When the cubic Si(110)/cubic Bi₂Sn₂O₇(110) interface is calculated with r²SCAN+rVV10 with HSE06 band edges, the VBM of Si relative to Bi₂Sn₂O₇ is 2.13 eV.
We ran r²SCAN+rVV10 with HSE06 band edges on the orthorhombic SrGa₂Te₄(010)/rhombohedral Ba₂NF(0001) interface and found that its VBM of SrGa₂Te₄ relative to Ba₂NF is -0.495 eV and its CBM of SrGa₂Te₄ relative to Ba₂NF is -1.49 eV.
We ran r²SCAN+rVV10 with HSE06 band edges on I-42m Cu2CdSnTe4(103) on Immm Li2PdO2(001) and found that its VBM of Cu₂CdSnTe₄ relative to Li₂PdO₂ is 1.26 eV and its CBM of Cu₂CdSnTe₄ relative to Li₂PdO₂ is -1.47 eV.
When the cubic ZrO₂(111)/hexagonal WS₂(0001) interface is calculated with r²SCAN+rVV10 with HSE06 band edges, the VBM of ZrO₂ relative to WS₂ is -2.23 eV and the CBM of ZrO₂ relative to WS₂ is 1.26 eV.